Computed values

| Compound | Space group | Method | Volume [Å³/atom] |
|---|---|---|---|
| LiMnCu6 | Fm-3m | r2SCAN meta-GGA | 12.0 |